{"compound": "MAX-phase Ti2GeC", "method": "r2SCAN", "isochoric heat capacity (50 K) [J/(mol K)]": 12.0, "isochoric heat capacity (100 K) [J/(mol K)]": 34.8, "isochoric heat capacity (200 K) [J/(mol K)]": 64.8, "isochoric heat capacity (298 K) [J/(mol K)]": 79.2, "isochoric heat capacity (600 K) [J/(mol K)]": 93.6, "isochoric heat capacity (1000 K) [J/(mol K)]": 97.6}
{"compound": "TaNbIn", "space_group": "I4mm", "system": "(100) surface, 3.5 Å film", "method": "PBEsol+DMFT", "electronic heat capacity coefficient γ [mJ/(mol K²)]": 14.451}
{"compound": "Y3BiP2", "space_group": "P-3m1", "method": "r²SCAN+rVV10", "energy above hull [meV/atom]": 36, "cohesive energy [eV/atom]": 5.38, "states at Fermi level [per eV per atom]": 0.25, "unenhanced Sommerfeld coefficient [mJ/(mol K²)]": 3.54, "density [g/cm³]": 5.91, "formation energy with spin-orbit coupling [eV/atom]": -1.603}
{"compound": "a-FeCoP (atomic ratio Fe:Co:P = 54:23:23)", "method": "r2SCAN", "remark": "a learned potential made the glass", "vibrational entropy at 300 K [k_B per atom]": 3.37, "zero-point energy [meV/atom]": 40.7}